Simulation summary

SnS2 monolayer on an Au(110) electrode was studied in r2SCAN+rVV10 with HSE06 band edges (remark: this method failed a lab check: a barrier's change between two contacts, against spectra), where its electron barrier height equals 0.183 eV and its hole barrier height equals 2.28 eV.
P6_3/mmc Ta2AlC(0001) deposited on P4_2/mmc PtS(101) was studied in r2SCAN+rVV10 with HSE06 band edges (remark: this method failed a lab check: a barrier's change between two metals on one substrate), where its electron barrier height equals 0.87 eV and its hole barrier height equals 0.70 eV.
P6_3/mmc MnAs(10-11) deposited on P6_3/mmc GaSe(0001) was studied in r2SCAN+rVV10 with HSE06 band edges (remark: this method failed a lab check: a barrier's change between two metals on one substrate), where its electron barrier height equals 1.26 eV and its hole barrier height equals 0.531 eV.
Pm-3m HoTl(110) deposited on F-43m ZrCoBi(110) was studied in r2SCAN+rVV10 with HSE06 band edges (remark: this method failed a lab check: a barrier's change between two metals on one substrate; 4f levels left out), where its electron barrier height equals 0.56 eV and its hole barrier height equals 0.74 eV.
In(101) on top of LiYF4(112) was studied in r2SCAN+rVV10 with HSE06 band edges, where its electron barrier height equals 3.53 eV.
Within r2SCAN+rVV10 with HSE06 band edges, P4/mmm BaNb4O6(001) deposited on P4/nmm LaSF(001) (remark: this method failed a lab check: a barrier's change between two metals on one substrate) is found to have an electron barrier height of -0.29 eV and a hole barrier height of 2.64 eV.
a TaPd3 contact to β-Ga2O3(001) was studied in r2SCAN with HSE06 band edges (remark: this method failed its lab check), where its electron barrier height equals 0.49 eV and its hole barrier height equals 3.69 eV.
Within r2SCAN+rVV10 with HSE06 band edges, P4/mmm MnPt(001) deposited on F-43m InP(110) (remark: this method failed a lab check: a barrier's change between two metals on one substrate) is found to have an electron barrier height of 0.236 eV and a hole barrier height of 1.15 eV.